Calculated properties

ordered Ga0.6Al0.4P0.8As0.2 (R3m, no. 160) by GGA-PBEsol -> formation energy from the elements -0.45 eV/atom
CePt (Cmcm, no. 63) by vdW-DF3-opt2 -> formation energy from the elements -1.05 eV/atom; vs experimental value: formation enthalpy -207.6 kJ/mol (298 K, high temperature calorimetry)